Calculated properties

Q: What does PBEsol+U give for cubic Ba1 Ni1 O6 Sr1 W1 in F4̄3m (remark: other calculations of this phase find no net moment)?
A: The magnetic moment is 2.0 μB/formula unit.

Task: estimate the r2SCAN+rVV10 result for tetragonal Ba1 F1 Ge2 in P4/nmm.
Answer: net moment per formula unit 0.00 μB